{"formula": "Ni(100)/monolayer MoSSe (Se side down)", "xc": "r2SCAN+rVV10", "Wad (unrelaxed) [J/m^2]": 1.436, "monolayer–substrate separation [Å]": 2.174, "work function Φ of the contact [eV]": 5.050, "shift of the vacuum level caused by the 2D overlayer [eV]": 0.192}
{"formula": "ErFe4Al8", "sg": "I4/mmm", "xc": "r2SCAN meta-GGA", "atomic volume [Å3/atom]": 14.5}
{"formula": "cubic LaPd₄Au", "sg": "F4̄3m", "xc": "r2SCAN meta-GGA", "450 nm reflectance [%]": 54, "550 nm reflectance [%]": 55, "633 nm reflectance [%]": 51, "650 nm reflectance [%]": 51}
{"formula": "Fm-3m ZrN(100) on I41/amd Mg2NF(001)", "xc": "r2SCAN+rVV10", "shortest interatomic distance across the interface [Å]": 2.20, "interface dipole potential step ΔV [eV]": 0.35}
{"formula": "orthorhombic Cs₂LiLuSb₂", "sg": "Ibam", "xc": "r2SCAN+rVV10", "C44 [GPa]": 5.0, "C55 [GPa]": 13.3, "C66 [GPa]": 6.1}
{"formula": "CaLu2O4", "sg": "Fd-3m", "xc": "r2SCAN meta-GGA", "G-modulus [GPa]": 51.7, "Young's modulus [GPa]": 137, "lateral contraction ratio ν": 0.32, "D_calc [g/cm3]": 7.20, "bulk modulus [GPa]": 130, "A^U": 0.57, "measured": "CaLu2O4 (CaFe2O4 type, Pnma): density = 8.09 g/cm³ (single crystal, X-ray diffraction)"}
{"formula": "rhombohedral ZnPdF₆", "sg": "R3̄", "xc": "r2SCAN+rVV10", "phononic thermal conductivity κph parallel to the crystallographic a axis at 300 K from the BTE at the r2SCAN level [W/m-K]": 6.73, "component of the lattice thermal conductivity tensor along b at 300 K (DFT-r2SCAN, BTE) [W/m-K]": 6.73, "κL,c(300 K) from DFT (r2SCAN) + phonon BTE [W/m-K]": 9.37, "phonon mean free path at 50% cumulative lattice thermal conductivity at 300 K (BTE, r2SCAN) [nm]": 23.4, "directionally averaged lattice thermal conductivity κl at 300 K for a monoisotopic composition (Peierls–Boltzmann equation, r2SCAN) [W/m-K]": 7.66, "4ph scattering rate Γ_4ph normalised by the total rate for heat-carrying modes at 300 K (BTE with r2SCAN force constants) [%]": 9.0}
{"formula": "La6BiSb5", "sg": "C2/m", "xc": "r2SCAN+rVV10", "PDOS(EF) of lanthanum 5d orbitals per eV per atom of La": 0.062, "PDOS(EF) of lanthanum 4f orbitals per eV per atom of La": 0.017, "PDOS(EF) of bismuth 6s orbitals per eV per atom of Bi": 0.00, "PDOS(EF) of bismuth 6p orbitals per eV per atom of Bi": 0.070, "PDOS(EF) of antimony 5s orbitals per eV per atom of Sb": 0.00, "PDOS(EF) of antimony 5p orbitals per eV per atom of Sb": 0.057}
{"formula": "BaAu2GeSe3S", "sg": "P1", "xc": "HSE06 hybrid DFT", "theoretical Eg^dir [eV]": 1.25, "theoretical band gap with SOC [eV]": 1.22, "theoretical SOC-corrected minimum direct gap [eV]": 1.22}
{"formula": "Sn(100) (I4₁/amd)/Nb(110) (Im3̄m) interface", "xc": "r2SCAN+rVV10", "W_sep [J/m^2]": 2.80, "shortest interatomic distance across the interface [Å]": 2.77, "contact potential across the interface [eV]": -0.482}
{"formula": "tetragonal In₂WN₄", "sg": "I4̄", "xc": "r2SCAN meta-GGA", "net magnetic moment μ [Bohr magnetons per atom]": 0.00}
{"formula": "orthorhombic BaAu₂GeS₄", "sg": "I222", "xc": "r2SCAN+rVV10", "electron effective mass me* along the a direction [m_0]": 0.27, "electron effective mass me* along the b direction [m_0]": 0.35, "electron effective mass me* along the c direction [m_0]": 0.42}